Calculated properties

r²SCAN predicts that Ti12Bi15CaO48 (P1) has an energy above the ground-state hull of 9 meV atom⁻¹, a crystal binding energy relative to isolated atoms of 5.34 eV per atom, a crystal density of 7.71 g/cc and a DFT+SOC formation energy of -2.236 eV per atom. r²SCAN predicts that Cu2IrSc8 (C2/m) has an unscreened plasma frequency of 1.29 eV, a Fermi velocity vF (rms) of 1.74 ×10⁵ m/s, a ρ·λ of 55.1 ×10⁻¹⁶ Ω m², a lowest plasma frequency ωp of 1.15 eV, a max. plasma freq. of 1.43 eV and a product of bulk resistivity and mean free path (ρ0λ) along the optimal axis of 41.8 ×10⁻¹⁶ Ω m². r²SCAN predicts that ScGe2TaO8 (I-4m2) has a static εr of 16. r2SCAN with HSE06 band edges predicts that Pd2Ge on a ZnO (000-1) substrate (remark: this method failed its lab check) has an n-type Schottky barrier height of 0.42 eV and a p-type Schottky barrier height of 2.08 eV. HSE06 gives SnLaO (P4/nmm) a calculated energy gap of 0.0 eV. r²SCAN predicts that Mg4SiS6 (Cc) has an elastic modulus c11 of 70.5 GPa, an elastic modulus c12 of 31.7 GPa, an elastic modulus c13 of 23.5 GPa, an elastic modulus c22 of 57.9 GPa, an elastic modulus c23 of 28.3 GPa and an elastic modulus c33 of 74.1 GPa. r²SCAN gives ScTaRu2 (P4/mmm) an ε2 at 0.5 eV excluding the intraband (Drude) term of 17, an ε2 at 0.75 eV excluding the intraband (Drude) term of 22, an ε2 at 1 eV excluding the intraband (Drude) term of 22, an ε2 at 1.25 eV excluding the intraband (Drude) term of 23, an ε2 at 1.5 eV excluding the intraband (Drude) term of 22 and an ε2 at 2 eV excluding the intraband (Drude) term of 28. r²SCAN predicts that Sn9YCa2 (P4/mmm) has an average volume per atom of 26 Å³/atom.